r2SCAN meta-GGA gives IrN2 (space group P21/c) an atomization energy per atom with SOC of 5.01 eV per atom.
r2SCAN meta-GGA predicts that HfNb<sub>3</sub>O<sub>6</sub> (space group R-3) has an atomization energy per atom with SOC of 7.11 eV per atom.
r2SCAN meta-GGA gives CuWO4 (space group P21/c) an atomization energy per atom with SOC of 5.51 eV per atom.
r2SCAN meta-GGA gives F<sub>6</sub>OsRb (space group R-3m) an atomization energy per atom with SOC of 4.14 eV per atom.
r2SCAN meta-GGA predicts that Rb2Li2HfO4 (space group C2/m) has an atomization energy per atom with SOC of 4.89 eV per atom.
r2SCAN meta-GGA predicts that Ir<sub>2</sub>S<sub>4</sub>Zn (space group Fd-3m) has an atomization energy per atom with SOC of 4.35 eV per atom.
r2SCAN meta-GGA gives Na2HfS3 (space group C2/m) an atomization energy per atom with SOC of 4.55 eV per atom.
r2SCAN meta-GGA predicts that Na3TiIr3S8 (space group R-3m) has an atomization energy per atom with SOC of 4.31 eV per atom.
r2SCAN meta-GGA predicts that IrMgO<sub>4</sub> (space group Pnc2) has an atomization energy per atom with SOC of 4.72 eV per atom.
r2SCAN meta-GGA gives PtSSi (space group Pbca) an atomization energy per atom with SOC of 5.05 eV per atom.
r2SCAN meta-GGA gives Zn2Ta2O7 (space group C2/c) an atomization energy per atom with SOC of 5.95 eV per atom.
r2SCAN meta-GGA gives CoCuPtS<sub>4</sub> (space group Imma) an atomization energy per atom with SOC of 4.14 eV per atom.